{"formula": "Ba10Bi4O3", "sg": "I4/mmm, #139", "case": "silicon dopant on a bismuth site (SiBi) (9-fold site), substituted fraction x = 1/8", "xc": "SevenNet-0 (machine-learned potential)", "substitution energy [eV]": 1.70}
{"formula": "ordered Hf0.5Ti0.5Cr2", "sg": "F-43m, #216", "case": "neutral chromium on the hafnium site (CrHf), supercell of 24 atoms", "xc": "LDA", "average DOS within approximately ±0.4 eV of the Fermi level [states/eV per atom]": 0.843}
{"formula": "BaNpO4(OH)·H2O", "sg": "P-1, #2", "xc": "r2SCAN", "bulk/shear modulus ratio": 2.27, "v_l [km/s]": 3.76, "S-wave velocity V_S [km/s]": 1.98, "Debye sound velocity v_D [km/s]": 2.21, "Debye temperature [K]": 279, "κ_min [W m⁻¹ K⁻¹]": 0.77}
{"formula": "Ta2Pd3Se8", "sg": "Pbam", "case": "Pd vacancy, site 2a at 0 0 0, in the growth that favours it most", "xc": "r2SCAN with HSE06 band edges", "energy of defect formation with the Fermi level at the gap centre [eV]": 1.23}
{"formula": "Pb2S2SeZn", "sg": "Cmc2_1, #36", "case": "-0.5% biaxial strain parallel to (001)", "xc": "GW (G0W0@r2SCAN)", "computed band gap [eV]": 1.50}
{"formula": "Sb3SeI4Cl3", "sg": "P3m1", "xc": "r2SCAN+rVV10", "average QTAIM atomic volume of Sb [Å3]": 21.7, "average QTAIM atomic volume of Se [Å3]": 35.8, "average QTAIM atomic volume of I [Å3]": 45.9, "average QTAIM atomic volume of Cl [Å3]": 34.1}
{"formula": "AgFr3K2PSb", "sg": "R3m, #160", "xc": "PBEsol", "E_f [eV atom⁻¹]": -0.28}
{"formula": "ordered Hf0.5Ti0.5Zn", "sg": "Fm-3m, #225", "xc": "r2SCAN", "absorptive part of the interband relative permittivity at 3 eV": 15, "absorptive part of the interband relative permittivity at 5 eV": 8.2}
{"formula": "AsCo2NSr", "sg": "Cmcm, #63", "xc": "r2SCAN+SOC", "orbital moment per Co atom (M ∥ a) [Bohr magnetons]": 0.081, "m_L(Co) with spins along the c direction [Bohr magnetons]": 0.077}
{"formula": "CrN2Zn", "sg": "I-42d, #122", "xc": "r2SCAN", "reflectance (λ = 450 nm) [%]": 26, "reflectance (λ = 550 nm) [%]": 29, "reflectance (λ = 633 nm) [%]": 37, "reflectance (λ = 650 nm) [%]": 38}
{"formula": "Ca3Ni4Ge4", "sg": "Immm", "case": "(107) surface, no spin", "xc": "r2SCAN", "vacuum work function [eV]": 3.84}
{"formula": "MoPt5", "sg": "P-62m, #189", "xc": "PBEsol", "V/N [Å3/atom]": 15.0}
{"formula": "InNiPaS3", "sg": "Cmcm, #63", "xc": "HSE06", "computed band gap [eV]": 1.21}
{"formula": "Ga2O3", "case": "Mn migration by the interstitial mechanism, β-phase, charge +2, unpaired electrons: 5", "xc": "r2SCAN", "remark": "this method missed its lab check", "barrier height for migration in the [0 1 0] direction [eV]": 0.61}
{"formula": "C17H17ClN2O3", "sg": "P-1, #2", "xc": "r2SCAN+rVV10", "n-type DOS effective mass [m₀]": 12, "effective DOS N_c (T = 300 K) [per cm³]": 1.1e+21, "ΔE to next CB [eV]": 0.00, "effective mass of holes [m₀]": 6.6, "DOS effective mass m*_DOS (holes) [m₀]": 5.5, "valence band effective density of states N_v at room temperature [per cm³]": 3.3e+20}
{"formula": "ordered Al0.75Ga0.25O", "sg": "P1, #1", "case": "uniaxially strained by +1.2% along [001]", "xc": "PBEsol", "ε(0)": 7.4}